r2SCAN meta-GGA run on OsTe2 (Pnnm) finished: electrons per atom (filled shells, Os 5d) = 7.3, band centre from the valence band top (filled shells, Os 5d) = -2.29 eV, electrons per atom (filled shells, Te 5s) = 1.8, band centre from the valence band top (filled shells, Te 5s) = -12.08 eV, electrons per atom (filled shells, Te 5p) = 4.0, band centre from the valence band top (filled shells, Te 5p) = -4.02 eV
r2SCAN meta-GGA run on RhNi3La2Si4 (P-4m2, #115) finished: electrons per atom (filled shells, Rh 4d) = 8.3, band centre from the Fermi level (filled shells, Rh 4d) = -3.23 eV, electrons per atom (filled shells, Si 3p) = 2.9, band centre from the Fermi level (filled shells, Si 3p) = -3.38 eV
r2SCAN meta-GGA run on AgScSnSeS2 (Cmcm) finished: electrons per atom (filled shells, Ag 4d) = 9.7, band centre from the valence band top (filled shells, Ag 4d) = -4.14 eV, electrons per atom (filled shells, Sc 3d) = 1.6, electrons per atom (filled shells, Sn 5s) = 1.8, band centre from the valence band top (filled shells, Sn 5s) = -6.10 eV, electrons per atom (filled shells, Sn 5p) = 1.8
r2SCAN meta-GGA run on PdMn4S8 (C2/m, #12) finished: electrons per atom (filled shells, Mn 3d) = 5.3, band centre from the Fermi level (filled shells, Mn 3d) = -3.73 eV, electrons per atom (filled shells, Pd 4d) = 8.9, band centre from the Fermi level (filled shells, Pd 4d) = -3.33 eV, electrons per atom (filled shells, S 3p) = 4.6, band centre from the Fermi level (filled shells, S 3p) = -3.78 eV
r2SCAN meta-GGA run on Al2RhCoFe2Ti2 (P-4m2, #115) finished: electrons per atom (filled shells, Ti 3d) = 2.9, band centre from the valence band top (filled shells, Ti 3d) = -2.47 eV, electrons per atom (filled shells, Fe 3d) = 7.1, band centre from the valence band top (filled shells, Fe 3d) = -1.54 eV, electrons per atom (filled shells, Co 3d) = 7.9, band centre from the valence band top (filled shells, Co 3d) = -2.16 eV
r2SCAN+rVV10 run on C16H13Br2ClN2O3 (P2_1, #4) finished: electrons per atom (filled shells, N 2p) = 3.7, band centre from the valence band top (filled shells, N 2p) = -4.25 eV, electrons per atom (filled shells, Br 4p) = 5.0, band centre from the valence band top (filled shells, Br 4p) = -2.03 eV, electrons per atom (filled shells, Cl 3p) = 5.1, band centre from the valence band top (filled shells, Cl 3p) = -2.97 eV
r2SCAN meta-GGA run on Nb2CoCaN4 (Cmcm, #63) finished: electrons per atom (filled shells, Co 3d) = 7.5, band centre from the Fermi level (filled shells, Co 3d) = -3.12 eV, electrons per atom (filled shells, Nb 4d) = 3.2, band centre from the Fermi level (filled shells, Nb 4d) = -4.55 eV, electrons per atom (filled shells, N 2p) = 4.2, band centre from the Fermi level (filled shells, N 2p) = -4.75 eV
r2SCAN meta-GGA run on Fe4Ba2CP3 (Amm2, #38) finished: electrons per atom (filled shells, P 3p) = 4.2, band centre from the Fermi level (filled shells, P 3p) = -3.99 eV
r2SCAN+rVV10 run on Hg2LiBr5 (P1, #1) finished: electrons per atom (filled shells, Hg 5d) = 9.9, band centre from the valence band top (filled shells, Hg 5d) = -5.74 eV, electrons per atom (filled shells, Br 4p) = 5.5, band centre from the valence band top (filled shells, Br 4p) = -1.44 eV
r2SCAN meta-GGA run on Co8ZrMg3 (P3m1, #156) finished: electrons per atom (filled shells, Zr 4d) = 3.4, band centre from the Fermi level (filled shells, Zr 4d) = -2.55 eV, electrons per atom (filled shells, Co 3d) = 7.8, band centre from the Fermi level (filled shells, Co 3d) = -2.70 eV
r2SCAN meta-GGA run on Ir12FeCr3 (P4/mmm, #123) finished: electrons per atom (filled shells, Cr 3d) = 5.0, band centre from the Fermi level (filled shells, Cr 3d) = -2.48 eV, electrons per atom (filled shells, Fe 3d) = 6.5, band centre from the Fermi level (filled shells, Fe 3d) = -3.56 eV, electrons per atom (filled shells, Ir 5d) = 7.9, band centre from the Fermi level (filled shells, Ir 5d) = -3.68 eV
r2SCAN meta-GGA run on Sc8As3Se4 (C2/m, #12) finished: electrons per atom (filled shells, Sc 3d) = 1.9, band centre from the Fermi level (filled shells, Sc 3d) = -2.88 eV, electrons per atom (filled shells, As 4s) = 1.6, band centre from the Fermi level (filled shells, As 4s) = -11.62 eV, electrons per atom (filled shells, As 4p) = 4.1, band centre from the Fermi level (filled shells, As 4p) = -3.43 eV
r2SCAN meta-GGA run on Ti2Pb2Cs2O7 (P-3m1, #164) finished: electrons per atom (filled shells, Cs 5p) = 5.9, band centre from the valence band top (filled shells, Cs 5p) = -6.38 eV, electrons per atom (filled shells, Pb 6s) = 1.7, band centre from the valence band top (filled shells, Pb 6s) = -5.26 eV, electrons per atom (filled shells, Pb 6p) = 1.1, band centre from the valence band top (filled shells, Pb 6p) = -1.98 eV
r2SCAN+rVV10 run on BiAg2Ca2Sb (Pm, #6) finished: electrons per atom (filled shells, Ag 4d) = 9.9, band centre from the Fermi level (filled shells, Ag 4d) = -5.77 eV, electrons per atom (filled shells, Bi 6s) = 1.8, band centre from the Fermi level (filled shells, Bi 6s) = -11.45 eV, electrons per atom (filled shells, Bi 6p) = 4.5, band centre from the Fermi level (filled shells, Bi 6p) = -2.68 eV
r2SCAN meta-GGA run on K3LuB2O6 (Pnnm, #58) finished: electrons per atom (filled shells, B 2p) = 1.1, band centre from the valence band top (filled shells, B 2p) = -4.26 eV, electrons per atom (filled shells, O 2p) = 5.0, band centre from the valence band top (filled shells, O 2p) = -2.59 eV
r2SCAN meta-GGA run on Eu(OH)Cl (P63mc) finished: electrons per atom (filled shells, Eu 5d) = 0.8, band centre from the valence band top (filled shells, Eu 5d) = -6.16 eV, electrons per atom (filled shells, Eu 4f) = 7.0, band centre from the valence band top (filled shells, Eu 4f) = -0.18 eV, electrons per atom (filled shells, O 2p) = 4.9, band centre from the valence band top (filled shells, O 2p) = -6.37 eV
r2SCAN meta-GGA run on Mn2YLaSi2C (Cm, #8) finished: electrons per atom (filled shells, Si 3p) = 3.2, band centre from the Fermi level (filled shells, Si 3p) = -2.86 eV, electrons per atom (filled shells, C 2p) = 3.4, band centre from the Fermi level (filled shells, C 2p) = -2.93 eV
r2SCAN+U+rVV10 run on MnTl2Br3F (Immm, #71) finished: electrons per atom (filled shells, Tl 6s) = 1.9, band centre from the valence band top (filled shells, Tl 6s) = -3.72 eV, electrons per atom (filled shells, Tl 6p) = 0.7, band centre from the valence band top (filled shells, Tl 6p) = -2.52 eV, electrons per atom (filled shells, Mn 3d) = 5.2, band centre from the valence band top (filled shells, Mn 3d) = -2.77 eV
r2SCAN meta-GGA run on AlIrRh6 (P4/mmm, #123) finished: electrons per atom (filled shells, Rh 4d) = 8.2, band centre from the Fermi level (filled shells, Rh 4d) = -3.05 eV, electrons per atom (filled shells, Ir 5d) = 7.7, band centre from the Fermi level (filled shells, Ir 5d) = -3.81 eV, electrons per atom (filled shells, Al 3p) = 2.1, band centre from the Fermi level (filled shells, Al 3p) = -4.02 eV
r2SCAN+rVV10 run on Na3USb3Se8 (R-3m) finished: electrons per atom (filled shells, Se 4p) = 4.6, band centre from the valence band top (filled shells, Se 4p) = -2.64 eV
r2SCAN meta-GGA run on CaRhIn2 (Cmcm) finished: electrons per atom (filled shells, Rh 4d) = 8.6, band centre from the Fermi level (filled shells, Rh 4d) = -2.03 eV, electrons per atom (filled shells, In 5s) = 1.2, band centre from the Fermi level (filled shells, In 5s) = -5.78 eV, electrons per atom (filled shells, In 5p) = 2.3, band centre from the Fermi level (filled shells, In 5p) = -2.68 eV
r2SCAN meta-GGA run on diamond-cubic Ge (Fd-3m) finished: electrons per atom (filled shells, Ge 4s) = 1.3, band centre from the valence band top (filled shells, Ge 4s) = -9.35 eV, electrons per atom (filled shells, Ge 4p) = 2.7, band centre from the valence band top (filled shells, Ge 4p) = -3.82 eV
r2SCAN meta-GGA run on Ca2Cu4AgGa3 (P-4m2) finished: electrons per atom (filled shells, Cu 3d) = 9.7, band centre from the Fermi level (filled shells, Cu 3d) = -3.20 eV, electrons per atom (filled shells, Ag 4d) = 9.8, band centre from the Fermi level (filled shells, Ag 4d) = -5.27 eV, electrons per atom (filled shells, Ga 4s) = 1.5, band centre from the Fermi level (filled shells, Ga 4s) = -6.38 eV
r2SCAN+rVV10 run on HgCdI4 (P-4m2) finished: electrons per atom (filled shells, Hg 5d) = 10, band centre from the valence band top (filled shells, Hg 5d) = -6.18 eV, electrons per atom (filled shells, Cd 4d) = 10, band centre from the valence band top (filled shells, Cd 4d) = -7.98 eV, electrons per atom (filled shells, I 5p) = 5.5, band centre from the valence band top (filled shells, I 5p) = -1.59 eV